Calculated properties

crystal  symmetry  method  result
Mn₂UNpO₈  Cmmm, #65  r2SCAN+U  E_hull 15 meV atom⁻¹; density 7.61 g cm⁻³
Sc₆CuGa₅  Cmmm, #65  r2SCAN meta-GGA  Im ε_inter at ħω = 3 eV 15; Im ε_inter at ħω = 5 eV 9.0